{"formula": "YAg2GaAl", "sg": "P4/nmm", "xc": "DFT-PBEsol", "cell volume (10 atoms) [Å³]": 192.1}
{"formula": "orthorhombic ordered K0.25Na0.75CN", "sg": "Fmm2", "xc": "DFT-r2SCAN", "cell volume V (48 atoms) [Å³]": 833.8}
{"formula": "cubic AlPtTa", "sg": "F-43m", "xc": "PET-OMat-S (machine-learned potential)", "conventional cell volume [Å³]": 223.0, "number of formula units Z": 4, "volume per atom [Å³]": 18.59}
{"formula": "ZrTi3O8", "sg": "Cm", "xc": "DFT-PBE", "unit cell volume [Å³]": 298.8, "number of formula units Z": 2, "volume per atom [Å³]": 12.45}
{"formula": "orthorhombic Nb2BiKO6", "sg": "Pmm2", "xc": "MACE-MPA-0 (machine-learned potential)", "conventional cell volume [Å³]": 139.0, "number of formula units Z": 1}
{"formula": "zinc-blende Si0.5Ge0.5", "sg": "F-43m", "xc": "DFT-PBE", "unit-cell volume (8 atoms) [Å³]": 177.1}
{"formula": "wulfenite (PbMoO4)", "sg": "I41/a", "xc": "PBE+D3", "remark": "D3 may have made this false", "unit-cell volume (Z = 4) [Å³]": 362.9}
{"formula": "trigonal Al2GaSb3", "sg": "P3m1", "xc": "PET-MAD-S 1.6 (machine-learned potential)", "volume of the conventional unit cell (Z = 1) [Å³]": 175.9}